DFT results

We ran DFT (PBEsol) on GaSe (Pnnm) and found that its min. optical phonon freq. at Γ (imag. as negative) is 48.98 cm-1, its average high-frequency dielectric constant is 8.771 and its orientationally averaged refractive index in the long-wavelength limit is 2.962. Measurements on GaSe (phase not stated) find an electronic permittivity of 6.55 and a refractive index of 2.6 (mid-infrared).